[r2SCAN] Ag2CuSiSe4 (I-42m): unit-cell volume = 373.4 Å³, number of atoms in the cell = 16, volume per atom = 23.34 Å³
[PET-OMat-S (machine-learned potential)] orthorhombic Al₂Co₃GeO₈ (Imm2): unit-cell volume = 286.3 Å³, number of formula units Z = 2
[MACE-MPA-0 (machine-learned potential)] BiSbO2S2 (Cmmm): unit-cell volume = 236.1 Å³, number of formula units Z = 2
[r2SCAN] rhombohedral Hg₄Ba₃Te (R3̄m): unit-cell volume (hexagonal axes, Z = 3) = 856.8 Å³
[r²SCAN+rVV10] Ge2SeI2 (Cm): unit-cell volume = 298.5 Å³, number of formula units Z = 2, volume per atom = 29.85 Å³
[PBEsol] In3Se2S2 (C2/m): unit-cell volume = 345.5 Å³, number of formula units Z = 2
[optPBE-vdW] orthorhombic Ti₃GeO₈ (Pmmm): unit-cell volume = 126.1 Å³, number of formula units Z = 1
[r²SCAN+rVV10] monoclinic Hf₂Sc₅CsSe₆S₆ (C2/m): unit-cell volume (40 atoms) = 1073 Å³, volume per atom = 26.82 Å³